Calculated properties

| Formula | Space group | Theory | Result |
|---|---|---|---|
| antimonselite (antimony selenide) | - | r2SCAN+rVV10 | cell volume V 558.2 Å³; number of atoms in the cell 20 |
| Ga1 In2 N6 Sc3 | Amm2 | BEEF-vdW | volume of the conventional unit cell (Z = 2) 286.2 Å³; volume per atom 11.92 Å³ |
| FePtNi | P3m1 | DFT-PBEsol | cell volume 37.76 Å³; number of atoms in the cell 3 |
| Al1 Hf1 Ti1 | P6_3/mmc | DFT-r2SCAN | volume of the conventional unit cell (Z = 2) 108.6 Å³; volume per atom 18.10 Å³ |
| B2 F7 Hg3 | R-3m | r2SCAN+rVV10 | volume of the conventional unit cell (hexagonal axes, Z = 3) 556.2 Å³ |
| ScHfZr2Ti4 | Amm2 | MACE-MPA-0 (machine-learned potential) | volume of the conventional unit cell 320.4 Å³; number of formula units Z 2; volume per atom 20.03 Å³ |
| Cd5 Te8 Zn3 | Cm | Stillinger-Weber (force field) | volume of the unit cell 1017 Å³; number of formula units Z 2 |
| As1 Nb5 Si2 | I4/mcm | DFT-r2SCAN | unit cell volume 519.0 Å³; number of formula units Z 4 |
| Pb6Hg2S3Se5 | Pm | DFT-PBEsol | unit cell volume 431.8 Å³; number of formula units Z 1 |
| Ga1 Hf1 Si1 | Imma | HISS | conventional cell volume (Z = 4) 191.6 Å³ |
| Li2TlNpO6 | R3 | DFT-r2SCAN | volume of the unit cell (hexagonal axes) 362.7 Å³; number of formula units Z 3 |
| Sr8BaLaZn2 | I4/mmm | vdW-DF2 | conventional cell volume 1106 Å³; number of atoms in the cell 24 |